DFT results

## BaCO3 (space group Pnma)
LDA results
unit-cell volume (Z = 4): 286.6 Å³
volume per atom: 14.33 Å³

## hexagonal BN
rev-vdW-DF2 results
unit-cell volume (4 atoms): 35.72 Å³

## V-Pd-Pt compound VPd2Pt3 (space group P21/m, no. 11)
r2SCAN results
unit cell volume (Z = 2): 177.1 Å³

## cadmium mercury zinc telluride (CdHg2ZnTe4) (space group Pmm2, no. 25)
PBE results
cell volume V: 278.1 Å³
number of formula units Z: 1

## calcium palladium carbide (CaPd5C3) (space group P3, no. 143)
r2SCAN results
unit cell volume: 1014 Å³
number of formula units Z: 8

## iron gold germanide (Fe2Au3Ge) (space group P63/mmc, no. 194)
SevenNet-l3i5 (machine-learned potential) results
remark: doubtful: it relaxed to a cell whose proportions differ from the given one's by over 8%
cell volume: 216.3 Å³
number of atoms in the cell: 12

## RbMgAs3O6 (space group R3)
r2SCAN results
cell volume (hexagonal axes): 611.5 Å³
number of atoms in the cell: 33
volume per atom: 18.53 Å³

## SnSO4 (space group Pnma, no. 62)
HSE06 results
conventional cell volume (24 atoms): 392.9 Å³
volume per atom: 16.37 Å³

## Li2P2S6 (space group P21/c)
r²SCAN+rVV10 results
unit cell volume: 407.6 Å³
number of atoms in the cell: 20

## Ce6IrO12 (space group R-3)
PBEsol results
volume of the unit cell (hexagonal axes, Z = 3): 813.6 Å³

## sodium tantalum oxide (NaTaO3) (space group Cmcm, no. 63)
PBE results
unit-cell volume (20 atoms): 343.6 Å³
volume per atom: 17.18 Å³

## Ta-Mn-Ni compound Ta2MnNi (space group P4/mmm, no. 123)
SOGGA results
unit cell volume (Z = 1): 55.59 Å³